compound; space group; theory; total magnetic moment [μB/formula unit]
Tl2ReTc3O16; I-4; r2SCAN+rVV10; 0.00